DFT (r2SCAN) gives HfCoRhAl (space group F-43m) a formation energy relative to the convex hull of 1 meV/atom, an E_coh of 5.85 eV atom⁻¹, a N(E_F) of 0.28 per eV per atom, a bare Sommerfeld coefficient of 2.68 mJ/(mol K²), a volumetric mass density of 10.41 g/cm³ and a DFT+SOC formation energy of -0.826 eV atom⁻¹.
DFT (r2SCAN) predicts that rhombohedral Sr₂MgAl₃ (space group R3̄m) has a formation energy relative to the convex hull of 29 meV/atom, an E_coh of 2.90 eV atom⁻¹, a N(E_F) of 0.52 per eV per atom, a bare Sommerfeld coefficient of 7.44 mJ/(mol K²) and a volumetric mass density of 3.09 g/cm³.
DFT (r2SCAN) predicts that NpAl2 (space group Fd-3m) has a formation energy relative to the convex hull of 0.0 meV/atom, an E_coh of 4.29 eV atom⁻¹, a N(E_F) of 0.56 per eV per atom, a bare Sommerfeld coefficient of 3.93 mJ/(mol K²), a volumetric mass density of 7.97 g/cm³ and a DFT+SOC formation energy of -0.409 eV atom⁻¹. Measurements on it find a density of 8.189 g/cm³ (X-ray density).
DFT (r2SCAN) predicts that monoclinic MgPtSi₂ (space group P2₁/m) has a formation energy relative to the convex hull of 106 meV/atom, an E_coh of 4.66 eV atom⁻¹, a N(E_F) of 0.28 per eV per atom, a bare Sommerfeld coefficient of 2.60 mJ/(mol K²), a volumetric mass density of 6.86 g/cm³ and a DFT+SOC formation energy of -0.470 eV atom⁻¹.
DFT (r2SCAN) gives hexagonal Zr₃Co₂Au₃ (space group P6̄2m) a formation energy relative to the convex hull of 22 meV/atom, an E_coh of 5.08 eV atom⁻¹, a N(E_F) of 0.55 per eV per atom, a bare Sommerfeld coefficient of 10.40 mJ/(mol K²), a volumetric mass density of 11.79 g/cm³ and a DFT+SOC formation energy of -0.504 eV atom⁻¹.
DFT (r2SCAN) predicts that Pd2PtAl (space group I4/mcm) has a formation energy relative to the convex hull of 10 meV/atom, an E_coh of 5.05 eV atom⁻¹, a N(E_F) of 0.56 per eV per atom, a bare Sommerfeld coefficient of 5.28 mJ/(mol K²), a volumetric mass density of 12.4 g/cm³ and a DFT+SOC formation energy of -0.665 eV atom⁻¹.
DFT (r2SCAN) gives hexagonal BaPd₂Ag₃ (space group P6/mmm) a formation energy relative to the convex hull of 13 meV/atom, an E_coh of 3.47 eV atom⁻¹, a N(E_F) of 0.28 per eV per atom, a bare Sommerfeld coefficient of 4.02 mJ/(mol K²) and a volumetric mass density of 8.87 g/cm³.
DFT (r2SCAN) gives cubic Zr₆Ni₁₆Ga₇ (space group Fm3̄m) a formation energy relative to the convex hull of 0.0 meV/atom, an E_coh of 4.99 eV atom⁻¹, a N(E_F) of 0.75 per eV per atom, a bare Sommerfeld coefficient of 51.6 mJ/(mol K²) and a volumetric mass density of 8.40 g/cm³.
DFT (r2SCAN) gives hexagonal Zr₃NiIrPtAl₃ (space group P6̄) a formation energy relative to the convex hull of 1 meV/atom, an E_coh of 5.99 eV atom⁻¹, a N(E_F) of 0.38 per eV per atom, a bare Sommerfeld coefficient of 8.01 mJ/(mol K²), a volumetric mass density of 8.70 g/cm³ and a DFT+SOC formation energy of -0.952 eV atom⁻¹.
r2SCAN+rVV10 gives tetragonal Ca₂GaBi₄ (space group I4/mmm) a formation energy relative to the convex hull of 87 meV/atom, an E_coh of 2.99 eV atom⁻¹, a N(E_F) of 0.34 per eV per atom, a bare Sommerfeld coefficient of 5.67 mJ/(mol K²), a volumetric mass density of 7.65 g/cm³ and a DFT+SOC formation energy of -0.473 eV atom⁻¹.
DFT (r2SCAN) predicts that tetragonal Au₂CuIn (space group I4̄m2) has a formation energy relative to the convex hull of 60 meV/atom, an E_coh of 3.39 eV atom⁻¹, a N(E_F) of 0.28 per eV per atom, a bare Sommerfeld coefficient of 2.68 mJ/(mol K²), a volumetric mass density of 14.04 g/cm³ and a DFT+SOC formation energy of -0.117 eV atom⁻¹.
DFT (r2SCAN) predicts that tetragonal NbRh₂Pd (space group P4/mmm) has a formation energy relative to the convex hull of 46 meV/atom, an E_coh of 5.84 eV atom⁻¹, a N(E_F) of 0.83 per eV per atom, a bare Sommerfeld coefficient of 7.84 mJ/(mol K²) and a volumetric mass density of 11.44 g/cm³.